TlAg$_{4}$F$_{7}$ in #2 | DFT (r2SCAN) | F 2p orbital occupancy per atom 5.7 | centroid of the occupied F 2p PDOS (E$_{VBM}$ = 0) -3.92 eV
YAg$_{2}$SbS$_{4}$ in #10 | DFT (r2SCAN) | average volume of silver atoms by Bader partitioning 18.9 Å³ | average volume of yttrium atoms by Bader partitioning 14.4 Å³ | average volume of antimony atoms by Bader partitioning 19.8 Å³ | average volume of sulfur atoms by Bader partitioning 24.8 Å³
AuNiSn in #129, in the CuNiSn lattice | DFT-PBEsol | ρλ figure of merit for c-axis transport 8.443 10⁻¹⁶ Ω m²
BaPb2Br6 in P-31m | r2SCAN shifted to the HSE06 gap + spin-orbit coupling | RI (long-wavelength limit) 2.03 | electronic part of the relative permittivity (ε$_{el}$) 4.11 | real part of the complex refractive index at 589 nm 2.13 | optical birefringence (λ → ∞) 0.025 | Δn at 589 nm 0.030 | constringence 13